DFT results

ScSbNi2O6 (R3) was studied in HSE06 hybrid DFT (remark: not the ground state), where its lowest optical phonon at the zone centre (negative if imaginary) equals 178.3 cm⁻¹. Within r2SCAN+rVV10, a-Ge0.21Sb0.13Te0.66 (remark: a learned potential made the glass; this method failed its lab check; its conductivities tend to be low) is found to have a Allen-Feldman thermal conductivity at 300 K of 0.140 W/(m K) and a thermal diffusivity at 300 K of 0.119 mm²/s. Ag2 Al2 Bi2 Cl8 S3 (P-62c) was studied in r2SCAN+rVV10, where its mean Bader basin volume (Ag) equals 21.4 Å³, its mean Bader basin volume (Bi) equals 24.2 Å³, its mean Bader basin volume (Al) equals 4.5 Å³, its mean Bader basin volume (S) equals 23.6 Å³ and its mean Bader basin volume (Cl) equals 32.6 Å³. Within r2SCAN meta-GGA, Ca4 Mg1 Zn5 (P4/mmm) is found to have a unscreened plasma energy of free electrons of 5.93 eV, a least unscreened plasma energy over polarisations of 5.75 eV, a lowest plasmon of 11.46 eV, a plasmonic quality −ε1/ε2 at 633 nm of 0.80, a sunlight absorbed by an opaque piece of 26 % and a daylight through a 10 nm film of 37 %.